Calculated properties

the cesium uranium zirconium selenide Cs2U2ZrSe6 (C2/m, #12) was studied in r²SCAN+rVV10, where its energy above hull equals 18 meV/atom, its cohesive energy equals 4.88 eV/atom, its states at Fermi level equals 0.10 per eV per atom, its unenhanced Sommerfeld coefficient equals 2.6 mJ/(mol K²), its density equals 5.79 g/cm³ and its formation energy with spin-orbit coupling equals -1.613 eV/atom.
Within r²SCAN, Cu4 O2 P4 Th3 (I4/mmm, #139) is found to have an energy above hull of 59 meV/atom, a cohesive energy of 5.68 eV/atom, a states at Fermi level of 0.20 per eV per atom, an unenhanced Sommerfeld coefficient of 6.2 mJ/(mol K²), a density of 8.78 g/cm³ and a formation energy with spin-orbit coupling of -1.628 eV/atom.
the lanthanum palladium aluminum silicide La2Pd4Al3Si (P-4m2, #115) was studied in r²SCAN, where its energy above hull equals 39 meV/atom, its cohesive energy equals 4.86 eV/atom, its states at Fermi level equals 0.64 per eV per atom, its unenhanced Sommerfeld coefficient equals 15.0 mJ/(mol K²) and its density equals 6.96 g/cm³.
Within r²SCAN, CrIr3 (Pm-3m) is found to have an isochoric heat capacity (50 K) of 24.4 J/(mol K), an isochoric heat capacity (100 K) of 63.6 J/(mol K), an isochoric heat capacity (200 K) of 88.0 J/(mol K), an isochoric heat capacity (298 K) of 94.4 J/(mol K), an isochoric heat capacity (600 K) of 98.4 J/(mol K) and an isochoric heat capacity (1000 K) of 99.2 J/(mol K).
Within PBEsol, harmonic, at constant volume, hcp Fe (P63/mmc) (remark: relaxed again to a c axis 13% shorter than its try's) is found to have a harmonic heat capacity at 298 K by PBEsol of 21.8 J/(mol K). Measurements on Fe (α, Im-3m) find a heat capacity of 25.1 J/(mol K) (298.2 K).
the hafnium vanadium tin antimonide Hf10VSnSb4 (I422, #97) was studied in r²SCAN, where its energy above hull equals 3 meV/atom, its cohesive energy equals 5.59 eV/atom, its states at Fermi level equals 0.64 per eV per atom, its unenhanced Sommerfeld coefficient equals 24.3 mJ/(mol K²), its density equals 11.94 g/cm³ and its formation energy with spin-orbit coupling equals -0.480 eV/atom.
the Mn-Au-Sn compound MnAu2Sn6 (Immm, #71) was studied in r²SCAN, where its energy above hull equals 96 meV/atom, its cohesive energy equals 3.31 eV/atom, its states at Fermi level equals 0.36 per eV per atom, its unenhanced Sommerfeld coefficient equals 7.56 mJ/(mol K²), its density equals 8.72 g/cm³ and its formation energy with spin-orbit coupling equals -0.026 eV/atom.
Within r²SCAN, harmonic, at constant volume, HfC (P63/mmc) is found to have a harmonic heat capacity at 298 K by r2SCAN of 37.8 J/(mol K). Experiment gives HfC (B1, Fm-3m) a heat capacity of 37.4 J/(mol K).
Cu6In2N (Fm-3m) was studied in PET-OMAD-S (machine-learned potential), where its lowest optical phonon at the zone centre (negative if imaginary) equals 58.25 cm⁻¹, its mean linear thermal expansion coefficient at 300 K equals 24.14 10⁻⁶/K, its mean Grüneisen parameter at 300 K equals 2.927, its heat capacity at constant pressure at 300 K equals 225.36 J/(mol K) and its entropy at 298.15 K equals 345.42 J/(mol K).
Within r²SCAN+rVV10, the thallium aluminum chromium telluride Tl2AlCr2Te6 (C2/m, #12) is found to have an energy above hull of 56 meV/atom, a cohesive energy of 3.22 eV/atom, a states at Fermi level of 0.32 per eV per atom, an unenhanced Sommerfeld coefficient of 8.4 mJ/(mol K²), a density of 6.65 g/cm³ and a formation energy with spin-orbit coupling of -0.387 eV/atom.
niobium dioxide (NbO2) (C2/m, #12) was studied in PBEsol+DMFT, where its electronic heat capacity coefficient γ equals 4.200 mJ/(mol K²).
MgRhZn (Amm2) was studied in r²SCAN, where its energy above hull equals 17 meV/atom, its cohesive energy equals 3.31 eV/atom, its states at Fermi level equals 0.24 per eV per atom, its unenhanced Sommerfeld coefficient equals 1.68 mJ/(mol K²) and its density equals 7.31 g/cm³.
Within r²SCAN, AgIn2 with 4 of 8 Ag atoms replaced by Fe and 5 of 16 In atoms by Al (remark: it fails the test of stability) is found to have a volume change on forming from the elements of -4.35 %, a heat of formation of 0.0563 eV/atom and an energy above competing phases of 0.15 eV/atom.
Within r²SCAN, the lanthanum copper gold silicide La2Cu4AuSi3 (P-4m2, #115) is found to have an energy above hull of 70 meV/atom, a cohesive energy of 4.61 eV/atom, a states at Fermi level of 0.36 per eV per atom, an unenhanced Sommerfeld coefficient of 8.5 mJ/(mol K²), a density of 7.64 g/cm³ and a formation energy with spin-orbit coupling of -0.528 eV/atom.
Within r²SCAN, quasi-harmonic to first order, at constant pressure, with the electrons' part, if any, aluminum antimonate (AlSbO4) (P21/c, #14) is found to have a heat capacity at constant pressure at 300 K by r2SCAN of 103.2 J/(mol K).
Within r²SCAN, harmonic, at constant volume, the Sr-Au-Zn compound Sr4AuZn3 (P4/mmm, #123) is found to have a harmonic heat capacity at 298 K by r2SCAN of 196.8 J/(mol K).